Calculations on KCdUTe3 (P21/m) with r2SCAN+rVV10 yield a calculated energy band gap of 0.34 eV.
With GW (G0W0@r2SCAN), we obtain for MgMnC2O6 (R-3) a calculated energy band gap of 6.99 eV.
With r²SCAN, we obtain for NbZrSe4 (I-4m2) (-1.5% uniaxial strain along [001]) a calculated energy band gap of 0.00 eV.
With r²SCAN, we obtain for SnRhMg (F-43m) a calculated energy band gap of 0.00 eV.
Calculations on a (1 0 1)-oriented surface of Al5Co3Ru2 (P4/mmm) (11.3 Å film) with HSE06 yield a calculated energy band gap of 0.00 eV.
Calculations on AuAgY2Sr2Se6 (Amm2) with HISS yield a calculated energy band gap of 2.49 eV.
Calculations on strontianite (SrCO3) (Pnma) with HSE06 yield a calculated energy band gap of 6.44 eV.
Calculations on Mn2NdBaO5 (P4/mmm) with HSE06 yield a calculated energy band gap of 0.00 eV.
With HSE06, we obtain for MnRb2I2Br4 (I4/mmm) a calculated energy band gap of 0.00 eV.
Calculations on CaSrBa2Li2Si2N6 (C2/c) with HSE06 yield a calculated energy band gap of 2.74 eV.
With r²SCAN, we obtain for Mo2Ti3Si3 (Amm2) a calculated energy band gap of 0.00 eV.
When GeCrTe3 (R-3) is measured, the band gap is 0.6 eV (indirect, approximate). Calculations on GeCrTe3 (R-3) with HSE06 yield a calculated energy band gap of 0.84 eV.
With HSE06, we obtain for RaCdOTe (P63mc) a calculated energy band gap of 2.39 eV.
Calculations on Al3GaBP5 (R3m) (+1% biaxial strain in the (0001) plane) with vdW-DF-cx yield a calculated energy band gap of 0.90 eV.
With LDA, we obtain for ZrIn2F6 (P-3m1) (-2.4% biaxial strain in the (0001) plane) a calculated energy band gap of 2.96 eV.
Calculations on Be2SnGeP4 (I-4) with PBEsol yield a calculated energy band gap of 0.76 eV.
With HSE06, we obtain for MnZn8Hg7Se8S8 (R3m) a calculated energy band gap of 1.42 eV.
With r2SCANh, we obtain for InLuO3 (Ibca) a calculated energy band gap of 3.45 eV.
Calculations on Sc2SrO4 (Cmcm) with PBE0 yield a calculated energy band gap of 5.24 eV.
With HSE06, we obtain for a (1 0 1)-oriented surface of AgZrMg (P4/nmm) (12.6 Å film) a calculated energy band gap of 0.00 eV.
Calculations on a (10-10)-oriented surface of CoKCl3 (P63/mmc) (11.8 Å film) with r²SCAN yield a calculated energy band gap of 1.51 eV.
With HSE06, we obtain for RuGaO4 (P21/c) a calculated energy band gap of 1.71 eV.
Calculations on ScCsTe2 (Ama2) (on the lattice of CsAlTe2) with r2SCANh yield a calculated energy band gap of 2.12 eV.
With DD-RSH-CAM, we obtain for SnAg2CaTe4 (I-42m) a calculated energy band gap of 1.50 eV.
Calculations on a (100) film of SrPt2ZnGe (about 9 Å thick (on the ordered crystal's own axes), with Ir for the outermost Pt) with HSE06 yield a calculated energy band gap of 0.00 eV.
With HSE06, we obtain for CaGeO3 (C2/c) a calculated energy band gap of 5.14 eV.
With HSE06, we obtain for MnNaCs2O4 (P21/m) a calculated energy band gap of 3.58 eV.
Calculations on Bi2CaSe4 (R-3m) with r2SCAN+rVV10 yield a calculated energy band gap of 1.07 eV.
With MVS, we obtain for NaNbS2 (P-6m2) a calculated energy band gap of 0.73 eV.
With HSE06, we obtain for TiCu2Se3 (C2/m) a calculated energy band gap of 0.84 eV.
With HSE06, we obtain for Si8Ge3C3Sn2 (Pm) a calculated energy band gap of 0.00 eV.
Calculations on K6Se2O9 (P41212) with r²SCAN yield a calculated energy band gap of 2.53 eV.